Formula; Symmetry; Case; Theory; Remark; Result
AgHgI; Pm, monoclinic; -; r2SCAN+rVV10; -; ΔE(VB1–VB2) 0.57 eV
MnPt5Bi; P4/mmm, tetragonal; -; r2SCAN + SOC; -; spin magnetization μ₀M 0.45 T
LuAgSn; P-62m, hexagonal; -; Eliashberg theory (on r2SCAN's linear response, with PBEsol's spin-orbit correction); -; "r2SCAN electronic specific heat coefficient γ, including any spin-orbit correction 0.99 mJ/(mol K²); anisotropic Migdal–Eliashberg critical temperature T_c (r²SCAN, SOC-corrected where applicable) 0.0 K; electron-phonon coupling constant λ 0.12; T_c from the isotropic Eliashberg equations using r2SCAN with any SOC correction applied 0.0 K; r2SCAN λ⟨ω²⟩ with spin-orbit correction where applied 18 meV²; logarithmic average phonon frequency ω_log 9.8 meV"
La2Pd2Bi; P4/mbm, tetragonal; (201) slab, Pd-terminated, with La beneath; r2SCAN+rVV10; -; average surface stress (f_xx + f_yy)/2 (positive in tension) 1.1 N/m
MgV2(PO4)2(OH)2; P-1, triclinic; -; r2SCAN+U; -; "distance to the convex hull 0.0 meV per atom; ρ 3.28 g/cc"
Tm2Te5; Cmcm, orthorhombic; -; r2SCAN+rVV10; -; "stiffness coefficient c44 19.3 GPa; stiffness coefficient c55 46.6 GPa; stiffness coefficient c66 19.0 GPa"
ScAgGe; P-62m; holes; r2SCAN + SOC; The undoped crystal's own electrons and holes change the coefficient by 10 μV/K or more up to 10²⁰ per cm³ at 300 K, up to 10²¹ at 600 K and up to 10²¹ at 900 K, and the second set's often at heavier doping and lower temperature too. Those values, of which some even have their sign reversed, hang on the overlap, and on giving electrons and holes the same relaxation time. r2SCAN can close a real gap. HSE06 gives these bands no gap; "maximum PF/τ at 300 K 6.4 ×10¹⁰ W/(m K² s); maximum PF/τ at 600 K 12 ×10¹⁰ W/(m K² s); maximum PF/τ at 900 K 17 ×10¹⁰ W/(m K² s)"
BaIrGa; P4/nmm, tetragonal; -; r2SCAN+rVV10; -; atomic volume 26.1 Å³ per atom
Sc0.233Y0.767S; Fm-3m; random alloy; r²SCAN; -; "avg. NN spacing (Sc–S) 2.67 Å; avg. NN spacing (Y–S) 2.75 Å"
Zr2PtP; P2_1/m, monoclinic; -; r²SCAN; -; D(E_F) 0.43 per eV per atom
BiScO4; P2/c; -; PBEsol; -; ΔE_f -2.02 eV atom⁻¹
DyIr3B2; P6/mmm, hexagonal; -; HSE06; -; "undoped electrical conductivity over relaxation time at 300 K 390 ×10¹⁸ per Ω m s; undoped electrical conductivity over relaxation time at 600 K 390 ×10¹⁸ per Ω m s; undoped electrical conductivity over relaxation time at 900 K 390 ×10¹⁸ per Ω m s"